r2SCAN+U gives Li4FeSbTe2O12 [P1] an electron density of states mass of 0.68 m_e, an effective density of conduction states at 300 K of 1.4e+19 per cm³, a distance to the next conduction band of its spin of 0.42 eV, a hole mass of 6.5 m_e, a hole density of states mass of 9.2 m_e and an effective density of valence states at 300 K of 7e+20 per cm³. r2SCAN+U gives BaSrMnWO6 [F-43m] an electron density of states mass of 4.4 m_e, an effective density of conduction states at 300 K of 2.3e+20 per cm³, a distance to the next conduction band of its spin of 0.24 eV, a hole mass of 10 m_e, a hole density of states mass of 16 m_e and an effective density of valence states at 300 K of 1.7e+21 per cm³. r2SCAN+U+rVV10 gives Mo₂OF₈ [C2/m] an electron density of states mass of 4.8 m_e, an effective density of conduction states at 300 K of 2.6e+20 per cm³, a distance to the next conduction band of its spin of 0.15 eV, a distance to the conduction bottom of the other spin of 0.93 eV, a hole mass of 18 m_e and a hole density of states mass of 12 m_e. r2SCAN+rVV10 predicts that TlSbP2S6 [P21] has an electron density of states mass of 1.8 m_e, an effective density of conduction states at 300 K of 6.2e+19 per cm³, a distance to the next conduction band of 0.01 eV, a hole mass of 1.9 m_e, a hole density of states mass of 2.6 m_e and an effective density of valence states at 300 K of 1.1e+20 per cm³. DFT (r2SCAN) predicts that magnesium heptaboride [Imma] has an electron density of states mass of 2.2 m_e, an effective density of conduction states at 300 K of 8.1e+19 per cm³, a distance to the next conduction band of 0.60 eV, a hole mass of 1.0 m_e, a hole density of states mass of 2.2 m_e and an effective density of valence states at 300 K of 8.4e+19 per cm³. DFT (r2SCAN) predicts that Ag₂BaS₂ [Pnma] has an electron density of states mass of 0.25 m_e, an effective density of conduction states at 300 K of 3.2e+18 per cm³, a distance to the next conduction band of 0.95 eV, a hole mass of 0.71 m_e, a hole density of states mass of 0.95 m_e and an effective density of valence states at 300 K of 2.3e+19 per cm³. r2SCAN+rVV10 gives C₁₃H₉NO₅ [P1̄] an electron density of states mass of 7.5 m_e, an effective density of conduction states at 300 K of 5.2e+20 per cm³, a distance to the next conduction band of 0.01 eV, a hole mass of 17 m_e, a hole density of states mass of 11 m_e and an effective density of valence states at 300 K of 9e+20 per cm³. r2SCAN+rVV10 predicts that GaAgLa₂Te₅ [Cmc2₁] has an electron density of states mass of 0.66 m_e, an effective density of conduction states at 300 K of 1.3e+19 per cm³, a distance to the next conduction band of 0.20 eV, a hole mass of 0.96 m_e, a hole density of states mass of 1.5 m_e and an effective density of valence states at 300 K of 4.6e+19 per cm³. r2SCAN+rVV10 predicts that PH₂F₃ [Cmc2₁] has an electron density of states mass of 2.8 m_e, an effective density of conduction states at 300 K of 1.2e+20 per cm³, a distance to the next conduction band of 0.25 eV, a hole mass of 2.9 m_e, a hole density of states mass of 2.8 m_e and an effective density of valence states at 300 K of 1.1e+20 per cm³.